Computed values

formula; space group; system; functional; remark; result
Ti2Ni3Si; P63/mmc; -; r²SCAN; -; "T_MF 318 K; Curie-Weiss temperature θ_CW 318 K; bandwidth of the spin-wave dispersion 476 meV"
(110) ordered Ga0.5Al0.5Bi surface; I-42d, no. 122; 6.7 Å thick layer; r²SCAN; -; surface electron affinity χ 4.36 eV
Cu2Al3; P-3m1; -; optPBE-vdW; -; lowest optical phonon frequency at Γ (imaginary shown as negative) 106.9 cm-1
Cu2InGaTe2Se2; C2; holes; r2SCAN with spin–orbit coupling; The undoped crystal's own electrons and holes change the coefficient by 10 μV/K or more up to 10¹⁹ per cm³ at 600 K and up to 10¹⁹ at 900 K, and the second set's often at heavier doping and lower temperature too. Those values, of which some even have their sign reversed, hang on the gap, and on giving electrons and holes the same relaxation time. r2SCAN usually makes a gap too narrow. HSE06 gives these bands a gap of 0.84 eV; "Seebeck coefficient (1e+18 cm⁻³ doping, 600 K) 7 μV/K; Seebeck coefficient (1e+19 cm⁻³ doping, 600 K) 359 μV/K; Seebeck coefficient (1e+20 cm⁻³ doping, 600 K) 207 μV/K; Seebeck coefficient (1e+21 cm⁻³ doping, 600 K) 95 μV/K"
In3NpBr7; Cm, no. 8; -; r2SCAN+U; -; magnetic moment 0.00 μB/atom
Cd4HgZnTe6; P3m1, no. 156; +1% uniaxial strain parallel to [0001]; HSE; -; "calculated minimum direct band gap 1.033 eV; strain energy 0.572 meV atom⁻¹; uniaxial stress (tension positive) 0.606 GPa"
calcium selenogallate; Fddd, no. 70; interstitial selenium (Se_i), at the defect's most favorable μ limit; r2SCAN with HSE06 band edges; -; "charge-state +2 formation energy (E_F at the VB maximum) -0.53 eV; charge-state +1 formation energy (E_F at the VB maximum) 0.56 eV; charge-state 0 formation energy (E_F at the VB maximum) 1.11 eV; charge-state -1 formation energy (E_F at the VB maximum) 3.32 eV; charge-state -2 formation energy (E_F at the VB maximum) 4.80 eV"
Mg4IrCu; I422, no. 97; silver at the magnesium position (Ag_Mg), 1 in every 32 substituted; HSE; -; D(E) averaged from about 0.4 eV below to about 0.4 eV above E_F 0.204 states/eV per atom